Simulation summary

When Ag2HfGeO5 [Pnma] is calculated with PET-MAD, harmonic, at constant volume, on a structure that the potential relaxed and DFT didn't, the MLIP harmonic CV(298 K) is 173.7 J/(mol K).
We ran a learned potential, harmonic, at constant volume, on a structure that the potential relaxed and DFT didn't on alpha-quartz silicon dioxide (SiO2) [P3_221, No. 154] and found that its MLIP harmonic CV(298 K) is 43.5 J/(mol K). When it is measured, the heat capacity is 43.8 J/(mol K) (α-quartz, single crystal, 298 K).
When WIr3Si4 [P2_1/m, No. 11] is calculated with PET-MAD, harmonic, at constant volume, on a structure that the potential relaxed and DFT didn't, the MLIP harmonic CV(298 K) is 176.8 J/(mol K).
We ran PET-OMat, harmonic, at constant volume, on a structure that the potential relaxed and DFT didn't on TiTaF7 [C2/m, No. 12] and found that its MLIP harmonic CV(298 K) is 186.3 J/(mol K).